DFT results

Crystal	Space group	Method	Result
orthorhombic Cs<sub>2</sub>O (dicesium oxide)	Pnnm	r2SCAN	volume of the unit cell (6 atoms) 197.9 Å³; volume per atom 32.98 Å³
triclinic SnSc<sub>17</sub>Se<sub>18</sub>S<sub>18</sub>	P-1	r2SCAN	cell volume 2338 Å³; number of formula units Z 2
rhombohedral InPt<sub>6</sub>Ba<sub>2</sub>As	R-3m	r2SCAN	unit cell volume (hexagonal axes) 692.4 Å³; number of formula units Z 3
orthorhombic Ta<sub>3</sub>Mg<sub>2</sub>LiO<sub>10</sub>	Amm2	HSE06	unit cell volume (32 atoms) 390.4 Å³
GdIn31O48	P1	r2SCAN	unit cell volume 1066 Å³; number of formula units Z 1; volume per atom 13.32 Å³
CuPdP	F-43m	SCAN	volume of the conventional unit cell 172.8 Å³; number of formula units Z 4
PdNiSn4	P4/mmm	LDA	cell volume 124.0 Å³; number of atoms in the cell 6
monoclinic Ni<sub>5</sub>Ir<sub>2</sub>CoSi<sub>8</sub>	Pm	PET-OMat-S (machine-learned potential)	conventional cell volume 204.0 Å³; number of atoms in the cell 16
tetragonal K<sub>2</sub>TeBr<sub>6</sub> (potassium hexabromotellurate(IV))	I4/m	PBEsol	volume of the unit cell 593.9 Å³; number of atoms in the cell 18
orthorhombic AlTlMn<sub>4</sub>	Cmmm	r²SCAN+rVV10	unit cell volume 153.6 Å³; number of formula units Z 2; volume per atom 12.80 Å³
spinel sodium wolframate	-	PBEsol	volume of the unit cell 756.0 Å³; number of atoms in the cell 56; volume per atom 13.50 Å³
monoclinic nickel diphosphide	-	PBEsol	unit cell volume (Z = 4) 170.5 Å³; volume per atom 14.21 Å³
orthorhombic Cd<sub>3</sub>Pb<sub>2</sub>S<sub>4</sub>Se	Imm2	PBEsol	unit cell volume (20 atoms) 580.7 Å³; volume per atom 29.03 Å³
rhombohedral ZnSe (zinc monoselenide)	R3m	CHGNet 0.3.0 (machine-learned potential)	volume of the unit cell (hexagonal axes, Z = 9) 426.7 Å³
monoclinic Nb<sub>3</sub>TiHf<sub>2</sub>O<sub>9</sub>N<sub>3</sub>	P2<sub>1</sub>	HSE06	cell volume V (36 atoms) 389.9 Å³
rhombohedral Cu<sub>4</sub>ZrMg<sub>3</sub>	R-3m	EAM (force field)	unit-cell volume (hexagonal axes, Z = 3) 410.4 Å³
triclinic Al<sub>3</sub>Fe<sub>4</sub>Si	P-1	r2SCAN	conventional cell volume 210.9 Å³; number of atoms in the cell 16
hexagonal YMg<sub>4</sub>Ca	P-6m2	WC	unit cell volume 313.1 Å³; number of atoms in the cell 12
trigonal HgZn<sub>5</sub>S<sub>6</sub>	P3m1	Stillinger-Weber (force field)	volume of the conventional unit cell 247.5 Å³; number of formula units Z 1
orthorhombic AgCsCl<sub>2</sub>	-	r2SCAN	unit cell volume (Z = 4) 481.1 Å³
monoclinic Ga<sub>4</sub>SiO<sub>8</sub>	C2/m	r2SCAN	cell volume V (26 atoms) 271.7 Å³; volume per atom 10.45 Å³
Al2In2PAsSb2	Cm	PBEsol	volume of the unit cell 443.3 Å³; number of formula units Z 2
monoclinic Cu<sub>2</sub>Al<sub>2</sub>IrCo	C2/m	MACE-MPA-0 (machine-learned potential)	cell volume (Z = 2) 153.6 Å³; volume per atom 12.80 Å³
BeAg2SnS4	I-4	PET-OMat-S (machine-learned potential)	unit-cell volume 345.7 Å³; number of formula units Z 2; volume per atom 21.61 Å³
monoclinic ScOF	P21/c	r²SCANh	unit cell volume 136.4 Å³; number of atoms in the cell 12
rhombohedral Li<sub>3</sub>Cs<sub>3</sub>P<sub>2</sub>	R-3m	r2SCAN	volume of the conventional unit cell (hexagonal axes) 772.8 Å³; number of formula units Z 3
orthorhombic InZnLaEu	Imm2	PET-OMat-S (machine-learned potential)	volume of the conventional unit cell 233.5 Å³; number of formula units Z 2; volume per atom 29.18 Å³
orthorhombic YBa<sub>3</sub>	Cmmm	r²SCAN+SOC	cell volume V 421.5 Å³; number of atoms in the cell 8
hexagonal Co2Ge	P63/mmc	PBEsol	unit cell volume (Z = 2) 66.55 Å³
rhombohedral ZnHgSSe	R3m	r2SCAN	conventional cell volume (hexagonal axes) 290.4 Å³; number of formula units Z 3
orthorhombic MoSrBaO<sub>5</sub>	Pna2<sub>1</sub>	r2SCAN	volume of the unit cell 462.1 Å³; number of atoms in the cell 32; volume per atom 14.44 Å³
monoclinic NaAs	P2<sub>1</sub>/c	r²SCAN+rVV10	unit cell volume (16 atoms) 368.0 Å³